Calculations on Co1 Cu1 Mn2 Sb2 (#160) with DFT (r2SCAN) yield a total magnetic moment per formula unit of 8.05 Bohr magnetons.

With BEEF-vdW, we obtain for C1 In2 Ti6 (#225) a magnetic moment of 2.38 μB/formula unit.

With r²SCAN+rVV10, we obtain for RbLa4InTe4 (P-3m1) a net moment of 0.00 μB/formula unit.

With DFT (r2SCAN), we obtain for O12 Os1 Y6 (#148) (remark: other calculations of this phase find no net moment) a magnetic moment of 2.00 μB/formula unit.

With HISS, we obtain for PuOsB4 (Cmmm) (remark: not the ground state) a total spin moment of 5.00 μB/formula unit.

Calculations on Fe2 In1 Mn1 (#225) with MS-B86bl (remark: not the ground state) yield a net magnetic moment of 7.81 μB per formula unit.

Calculations on Br3 Cu1 H8 N2 (#62) with r²SCAN+rVV10 yield a net moment of 0.00 μB/formula unit.

With DFT (r2SCAN), we obtain for Al4 Ga2 Gd1 Lu1 (#123) a net moment per formula unit of 0.00 μB.

Calculations on Au1 Mn2 (#63) with DFT (LDA) yield a net magnetic moment of 0.01 μB per formula unit.

With DFT (r2SCAN), we obtain for O-phase Ti$_2$NbAl a total magnetic moment per formula unit of 0.00 Bohr magnetons.

Calculations on silicon ditelluride (#122) with r²SCAN+rVV10 yield a magnetic moment of 0.00 μB/formula unit.

With DFT (r2SCAN), we obtain for Cs2 K1 Np1 O4 (#10) a net magnetic moment of 2.0 μB per formula unit.

Calculations on K2NiAlF7 (Imma) with DFT (r2SCAN) yield a net moment of 0.00 μB/formula unit.

With DFT (r2SCAN), we obtain for Mn2 Zn5 (#15) a total magnetic moment of 0.00 μB/formula unit.

With r²SCAN+D4, we obtain for phosphorus trifluoride (#62) a total spin moment per formula unit of 0.00 μB.

With DFT-PBE, we obtain for Ba2Bi3F13 (P1) a magnetic moment of 0.00 μB per formula unit.

With DFT (r2SCAN), we obtain for Ir1 La3 (#62) a total spin moment of 0.6 μB/formula unit.

Calculations on zircon-type bismuth vanadate with DFT (r2SCAN) yield a net magnetic moment of 0.00 μB per formula unit.

With r²SCAN+rVV10, we obtain for Na21Sr2O(CN2)11(NH2) (Cm) a net magnetic moment of 0.00 μB/formula unit.

With DFT (r2SCAN), we obtain for Ce2Pd2In (P4/mbm) a total magnetic moment of 1.87 μB per formula unit.

With DFT (r2SCAN), we obtain for Cd1 O3 V1 (#63) (remark: other calculations of this phase find no net moment) a magnetic moment of 1.0 μB/formula unit.

With SCAN+rVV10, we obtain for CrN (I4/mmm) a net magnetic moment of 0.00 μB/formula unit.

With r²SCAN+rVV10, we obtain for Bi1 Ca1 Cl1 O2 (#63) a magnetic moment of 0.00 μB per formula unit.

With DFT (r2SCAN), we obtain for Pd5 Pt4 V2 (#10) a total spin moment of 0.00 μB/formula unit.

Calculations on CsCaMnCl6 (C2) with r²SCAN+U+rVV10 yield a total spin moment of 4.00 μB per formula unit.

With r²SCAN+rVV10, we obtain for Al1 Co1 Si2 Te6 (#146) a magnetic moment per formula unit of 0.00 μB.

Calculations on Au1 Eu1 In1 (#62) with DFT (r2SCAN) yield a magnetic moment of 0.00 μB/formula unit.

With hybrid DFT (HSE06), we obtain for Ba1 Fe1 O8 S2 (#164) (remark: another spin order may be lower) a magnetic moment of 4.00 μB per formula unit.

Calculations on Bi1 Gd2 N1 (#129) with DFT (r2SCAN) yield a magnetic moment of 14.00 μB per formula unit.

Calculations on Ca2 O9 Rb2 Si3 (#7) with DFT (r2SCAN) yield a net moment per formula unit of 0.00 μB.

With r²SCAN+D4, we obtain for Si3 Te5 Zr4 (#111) a total spin moment of 0.00 μB per formula unit.

With r²SCAN+rVV10, we obtain for AgGeI3 (P6322) a total spin moment per formula unit of 0.00 μB.